DFT results

Crystal; Symmetry; Functional; Remark; Magnetic moment [μB per formula unit]
Tm3PbB; Pm-3m; MVS; another spin order may be lower; 5.89